{"formula": "orthorhombic-I ZrO₂", "case": "at 600 K", "xc": "r²SCAN", "frequency at which the normalised accumulated lattice thermal conductivity for 100 nm crystallites reaches 50% [cm-1]": 111, "frequency at which the normalised accumulated lattice thermal conductivity for 100 nm crystallites reaches 90% [cm-1]": 416}
{"formula": "MgNiF₅", "sg": "P2₁/c, no. 14", "case": "at 300 K", "xc": "r2SCAN+U", "frequency at which the normalised accumulated lattice thermal conductivity for 100 nm crystallites reaches 50% [cm-1]": 70, "frequency at which the normalised accumulated lattice thermal conductivity for 100 nm crystallites reaches 90% [cm-1]": 234}